cubic mercuric telluride (F-43m) / PET-OMAD-S (machine-learned potential) / cell volume (8 atoms) 277.3 Å³
rocksalt nickel(II) oxide / r2SCAN / unit cell volume 72.16 Å³ / number of formula units Z 4
monoclinic Ge1 Ni5 (C2/m) / PET-OMat-S (machine-learned potential) / unit-cell volume 133.6 Å³ / number of formula units Z 2
triclinic F20 H7 Li1 N4 Sc8 (P1) / r2SCAN / cell volume 474.8 Å³ / number of atoms in the cell 40 / volume per atom 11.87 Å³